[PET-OMat-S (machine-learned potential)] BaCu2O3 (Cmmm): volume of the unit cell (12 atoms) = 185.9 Å³
[r²SCAN] Cs2TaOCl5 (I4mm): volume of the unit cell (Z = 2) = 545.9 Å³
[PET-MAD-S 1.6+D3(BJ) (machine-learned potential)] Ti2Pt2GeSi (P-4m2): volume of the unit cell = 101.5 Å³, number of atoms in the cell = 6
[rVV10] NbMo3Se5Te3 (P3m1): volume of the unit cell = 283.3 Å³, number of formula units Z = 1
[r2SCAN+rVV10] CsRb3AuI3 (Pm-3m): volume of the unit cell = 395.9 Å³, number of formula units Z = 1, volume per atom = 49.49 Å³
[PET-OMat-S (machine-learned potential)] CaMgS2 (P4/mmm): volume of the unit cell (Z = 1) = 83.32 Å³
[r²SCAN] La12Ni6Pb (Im-3): volume of the unit cell = 1079 Å³, number of formula units Z = 2
[r2SCAN+rVV10] GeV3OS4 (Pm): volume of the unit cell (Z = 4) = 596.9 Å³, volume per atom = 16.58 Å³